Calculated properties

Crystal  Symmetry  System  Method  Electronic heat capacity coefficient γ [mJ/(mol K²)]
Nb$_2$WHfO$_8$ (niobium tungsten hafnium oxide)  Cmmm, No. 65  on the lattice of Nb2WTiO8  PBEsol+DMFT  23.15